* Ta<sub>62</sub>Ni<sub>7</sub>Si<sub>23</sub>B<sub>8</sub> metallic glass: r2SCAN meta-GGA (remark: a learned potential made the glass; not converged) thermoelectric power at 300 K -0.3 uV/K
* W<sub>68</sub>Zr<sub>32</sub> metallic glass: r2SCAN meta-GGA (remark: a learned potential made the glass; not converged) thermoelectric power at 300 K 4.2 uV/K